First-principles data

HgMg2Sn3Te8Zn2 in C2 by PET-OMAD-S (machine-learned potential) => unit cell volume (32 atoms) 1152 Å³, volume per atom 36.01 Å³
CaAl2Si2-type As2BaMg2 by DFT (LDA) => unit cell volume 128.6 Å³, number of formula units Z 1